Sc4Ru2CuGa intermetallic in R-3m, #166; r2SCAN meta-GGA; unscreened plasma energy of free electrons 4.51 eV; least unscreened plasma energy over polarisations 4.27 eV; lowest plasmon 13.55 eV; sunlight absorbed by an opaque piece 44 %; daylight through a 10 nm film 29 %; width of hyperbolic range 0.00 eV
Ag3Zn7Ga intermetallic in P3m1, #156; r2SCAN meta-GGA; unscreened plasma energy of free electrons 6.82 eV; least unscreened plasma energy over polarisations 6.42 eV; lowest plasmon 10.76 eV; plasmonic quality −ε1/ε2 at 633 nm 1.1; sunlight absorbed by an opaque piece 19 %; daylight through a 10 nm film 15 %
Mg6Ga5N in R-3c; r2SCAN meta-GGA; unscreened plasma energy of free electrons 3.06 eV; least unscreened plasma energy over polarisations 2.82 eV; lowest plasmon 13.11 eV; sunlight absorbed by an opaque piece 42 %; daylight through a 10 nm film 15 %; width of hyperbolic range 0.00 eV
Au4Zn in I4/m; r2SCAN meta-GGA; unscreened plasma energy of free electrons 8.74 eV; least unscreened plasma energy over polarisations 8.55 eV; plasmonic quality −ε1/ε2 at 633 nm 4.7; sunlight absorbed by an opaque piece 18 %; daylight through a 10 nm film 58 %; width of hyperbolic range 0.00 eV
Ca2CuSi3 in Fmmm; r2SCAN meta-GGA; unscreened plasma energy of free electrons 2.04 eV; least unscreened plasma energy over polarisations 1.60 eV; lowest plasmon 14.17 eV; sunlight absorbed by an opaque piece 58 %; daylight through a 10 nm film 27 %; width of hyperbolic range 0.00 eV
CaMg2Sn2 intermetallic in P4/nmm, #129; r2SCAN meta-GGA; unscreened plasma energy of free electrons 4.26 eV; least unscreened plasma energy over polarisations 0.80 eV; lowest plasmon 12.02 eV; sunlight absorbed by an opaque piece 46 %; daylight through a 10 nm film 17 %; width of hyperbolic range 0.74 eV
Zn5Ga6Al intermetallic in C2/m, #12; r2SCAN meta-GGA; unscreened plasma energy of free electrons 9.80 eV; least unscreened plasma energy over polarisations 7.68 eV; lowest plasmon 13.60 eV; plasmonic quality −ε1/ε2 at 633 nm 0.64; sunlight absorbed by an opaque piece 17 %; daylight through a 10 nm film 8 %
Ca2Zn3Ga intermetallic in Fmmm, #69; r2SCAN meta-GGA; unscreened plasma energy of free electrons 4.63 eV; least unscreened plasma energy over polarisations 4.48 eV; lowest plasmon 12.26 eV; plasmonic quality −ε1/ε2 at 633 nm 1.5; sunlight absorbed by an opaque piece 29 %; daylight through a 10 nm film 43 %
Zr6AgIn5 in Cmmm; r2SCAN meta-GGA; unscreened plasma energy of free electrons 3.96 eV; least unscreened plasma energy over polarisations 2.62 eV; lowest plasmon 14.04 eV; sunlight absorbed by an opaque piece 46 %; daylight through a 10 nm film 31 %; width of hyperbolic range 0.00 eV
SrPdAl intermetallic in P4/nmm, #129; r2SCAN meta-GGA; unscreened plasma energy of free electrons 5.14 eV; least unscreened plasma energy over polarisations 2.57 eV; lowest plasmon 11.64 eV; plasmonic quality −ε1/ε2 at 633 nm 0.78; sunlight absorbed by an opaque piece 30 %; daylight through a 10 nm film 41 %
Sc3Sn5 intermetallic in Fddd, #70; r2SCAN meta-GGA; unscreened plasma energy of free electrons 2.69 eV; least unscreened plasma energy over polarisations 2.52 eV; lowest plasmon 14.18 eV; plasmonic quality −ε1/ε2 at 633 nm 0.05; sunlight absorbed by an opaque piece 41 %; daylight through a 10 nm film 21 %
Au8Sn2Ge in C2/m; r2SCAN meta-GGA; unscreened plasma energy of free electrons 5.48 eV; least unscreened plasma energy over polarisations 4.71 eV; lowest plasmon 10.77 eV; plasmonic quality −ε1/ε2 at 633 nm 1.1; sunlight absorbed by an opaque piece 25 %; daylight through a 10 nm film 26 %
Ga5Al in P21/m; r2SCAN meta-GGA; unscreened plasma energy of free electrons 9.20 eV; least unscreened plasma energy over polarisations 8.38 eV; lowest plasmon 13.94 eV; plasmonic quality −ε1/ε2 at 633 nm 0.63; sunlight absorbed by an opaque piece 16 %; daylight through a 10 nm film 6 %
YScZr2As4 (yttrium scandium zirconium arsenide) in P2/m, #10; r2SCAN meta-GGA; unscreened plasma energy of free electrons 4.61 eV; least unscreened plasma energy over polarisations 4.30 eV; lowest plasmon 17.53 eV; sunlight absorbed by an opaque piece 55 %; daylight through a 10 nm film 39 %; width of hyperbolic range 0.00 eV
Sc3Hf2Zr intermetallic in P21/m, #11; r2SCAN meta-GGA; unscreened plasma energy of free electrons 2.82 eV; least unscreened plasma energy over polarisations 2.59 eV; lowest plasmon 14.92 eV; sunlight absorbed by an opaque piece 44 %; daylight through a 10 nm film 20 %; width of hyperbolic range 0.00 eV
Ni8SbP2 in C2/m, #12; r2SCAN meta-GGA; unscreened plasma energy of free electrons 3.72 eV; least unscreened plasma energy over polarisations 2.85 eV; lowest plasmon 20.01 eV; plasmonic quality −ε1/ε2 at 633 nm 0.10; sunlight absorbed by an opaque piece 44 %; daylight through a 10 nm film 30 %
Y5Ir3 intermetallic in P63/mcm, #193; r2SCAN meta-GGA; unscreened plasma energy of free electrons 2.15 eV; least unscreened plasma energy over polarisations 2.06 eV; lowest plasmon 11.66 eV; plasmonic quality −ε1/ε2 at 633 nm 0.25; sunlight absorbed by an opaque piece 41 %; daylight through a 10 nm film 26 %
PdCu2Ag intermetallic in Cmmm, #65; r2SCAN meta-GGA; unscreened plasma energy of free electrons 6.91 eV; least unscreened plasma energy over polarisations 6.50 eV; plasmonic quality −ε1/ε2 at 633 nm 0.76; sunlight absorbed by an opaque piece 31 %; daylight through a 10 nm film 30 %; width of hyperbolic range 0.00 eV
Ba2AgSn in Fm-3m; r2SCAN meta-GGA; unscreened plasma energy of free electrons 3.47 eV; lowest plasmon 8.81 eV; sunlight absorbed by an opaque piece 54 %; daylight through a 10 nm film 27 %; mean interband ε2 from 800 to 2500 nm 6.9
VCrIrAl intermetallic in F-43m, #216; r2SCAN meta-GGA; unscreened plasma energy of free electrons 3.70 eV; lowest plasmon 20.12 eV; sunlight absorbed by an opaque piece 49 %; daylight through a 10 nm film 15 %; mean interband ε2 from 800 to 2500 nm 19
Mg8Sn4Bi intermetallic in Pm-3m, #221; r2SCAN meta-GGA; unscreened plasma energy of free electrons 4.99 eV; lowest plasmon 12.10 eV; sunlight absorbed by an opaque piece 43 %; daylight through a 10 nm film 17 %; mean interband ε2 from 800 to 2500 nm 18
CaAg4ZnGa2 intermetallic in R-3m, #166; r2SCAN meta-GGA; unscreened plasma energy of free electrons 6.34 eV; least unscreened plasma energy over polarisations 5.01 eV; lowest plasmon 11.14 eV; plasmonic quality −ε1/ε2 at 633 nm 0.97; sunlight absorbed by an opaque piece 26 %; daylight through a 10 nm film 30 %
ScMn4Al8 in I4/mmm; r2SCAN meta-GGA; unscreened plasma energy of free electrons 2.69 eV; least unscreened plasma energy over polarisations 2.31 eV; lowest plasmon 17.43 eV; plasmonic quality −ε1/ε2 at 633 nm 0.01; sunlight absorbed by an opaque piece 42 %; daylight through a 10 nm film 21 %
Mg2Rh4SnGe (magnesium rhodium tin germanide) in P4/mmm, #123; r2SCAN meta-GGA; unscreened plasma energy of free electrons 4.39 eV; lowest plasmon 18.97 eV; sunlight absorbed by an opaque piece 48 %; daylight through a 10 nm film 28 %; width of hyperbolic range 0.00 eV; mean interband ε2 from 800 to 2500 nm 22